{"compound": "Ti3Ni3GeSi2", "space_group": "P-62m", "method": "r2SCAN", "modulus of elasticity in shear [GPa]": 94.2, "Young modulus [GPa]": 240, "Poisson's ratio σ": 0.28, "ρ [g cm⁻³]": 6.25, "bulk modulus B [GPa]": 179, "universal anisotropy index (5G_V/G_R + K_V/K_R − 6)": 0.33}
{"compound": "scheelite lutetium niobate", "space_group": "No. 88", "system": "lutetium-site magnesium (MgLu)", "method": "DD-RSH-CAM", "transition level ε(+/−) measured from the VBM [eV]": 1.89, "transition level ε(+/−) measured down from the CBM [eV]": 4.57}
{"compound": "Mo3N2", "space_group": "No. 166", "system": "Cu in dilute solid solution", "method": "r2SCAN", "dilute heat of solution of Cu [eV]": 1.22, "enthalpy of dissolution per Cu atom at saturation [eV]": 1.22, "change in supercell volume due to one Cu atom [Å3]": -2.2, "solution enthalpy difference (at saturation minus from the element) [eV]": 0.00}
{"compound": "ScY2Sb2", "space_group": "No. 127", "method": "r2SCAN+rVV10", "EFG tensor eigenvalue V_zz for Y [×10²¹ V/m²]": 1.97, "EFG asymmetry parameter η at the Y site": 0.37, "EFG tensor eigenvalue V_zz for Sc [×10²¹ V/m²]": -0.85, "EFG asymmetry parameter η at the Sc site": 0.00, "modulus of the scandium nuclear quadrupole coupling e²Qq/h [MHz]": 4.54, "highest Sc NQR frequency [MHz]": 0.973}
{"compound": "Al2PtHf6", "space_group": "No. 189", "method": "optB86b-vdW", "mean density of states in a window of roughly ±0.2 eV centred on E_F [states/eV per atom]": 0.864}
{"compound": "W2CSi", "space_group": "Pmm2", "method": "rMS-RPBEl", "calculated band gap [eV]": 0.00}
{"compound": "CdErCsTe3", "space_group": "No. 63", "method": "r2SCAN and r2SCAN+rVV10", "static ε_r": 11.7}
{"compound": "AgInSe2(101)/CdGeAs2(101) interface, coincidence cell 2", "method": "r2SCAN+rVV10 with HSE06 band edges", "remark": "this method missed its lab check", "barrier height for holes going from AgInSe2 to CdGeAs2 [eV]": -0.39, "barrier height for electrons going from CdGeAs2 to AgInSe2 [eV]": 0.04}
{"compound": "monoclinic zirconium dioxide", "system": "magnesium–titanium complex (MgZr–TiZr)", "method": "HSE06", "remark": "the host may rearrange around Mg_Zr–Ti_Zr(+2); the host may rearrange around Mg_Zr–Ti_Zr(+1)", "transition level ε(2+/+) measured from the VBM [eV]": 0.26, "transition level ε(2+/+) measured down from the CBM [eV]": 4.95}
{"compound": "La3Cu4P4F2", "space_group": "I4/mmm", "method": "r2SCAN", "elastic constant C11 [GPa]": 209, "elastic constant C12 [GPa]": 48.7, "elastic constant C13 [GPa]": 78.7, "elastic constant C33 [GPa]": 144, "elastic constant C44 [GPa]": 48.7, "elastic constant C66 [GPa]": 49.1}
{"compound": "Ag5SrGe2", "space_group": "No. 71", "method": "r2SCAN", "Ag 4d electron count per atom (filled states)": 9.8, "normalized first moment of the occupied Ag 4d projected density of states about E_F [eV]": -4.89, "Ge 4s electron count per atom (filled states)": 1.6, "normalized first moment of the occupied Ge 4s projected density of states about E_F [eV]": -8.63, "Ge 4p electron count per atom (filled states)": 3.5, "normalized first moment of the occupied Ge 4p projected density of states about E_F [eV]": -2.67}
{"compound": "Lu2CaO4", "space_group": "No. 63", "method": "r2SCAN", "remark": "doubtful", "directional harmonic mean hole mass ⟨1/m_h*⟩⁻¹ [m_0]": 1.368}
{"compound": "AlHg2CuTe4", "space_group": "No. 31", "system": "antisite copper on the mercury sublattice (CuHg), under the most favorable growth conditions for the defect", "method": "r2SCAN+rVV10 with HSE06 band edges", "formation energy with the Fermi level at midgap [eV]": -0.04}
{"compound": "GaMnLa3Se7", "space_group": "No. 173", "method": "r2SCAN+rVV10", "maximum spin moment within an atomic sphere [μB]": 4.32, "splitting between spin-up and spin-down bands averaged over the top 1 eV of filled states [eV]": 0.025, "average spin splitting within 1 eV above the conduction band minimum [eV]": 0.007, "energy by which the best altermagnetic configuration is favored over the best non-altermagnetic one [meV per magnetic atom]": 0.1}
{"compound": "InZnSr", "space_group": "No. 187", "method": "r2SCAN", "reflectance at a wavelength of 450 nm [%]": 34, "reflectance at a wavelength of 550 nm [%]": 54, "reflectance at a wavelength of 633 nm [%]": 67, "reflectance at a wavelength of 650 nm [%]": 69}
{"compound": "TaAgCl6", "space_group": "No. 148", "method": "r2SCAN+rVV10 shifted to the HSE06 gap", "lowest photon energy with direct absorption coefficient α_dir ≥ 1 μm⁻¹ [eV]": 3.11, "calculated absorption threshold measured from the band-gap energy [eV]": 0.04, "lowest photon energy with direct absorption coefficient α_dir ≥ 10 μm⁻¹ [eV]": 3.18, "coefficient of direct absorption for 589 nm light [per μm]": 0.00, "ideal PCE at 0.5 μm absorber thickness (direct transitions only) [%]": 3.4}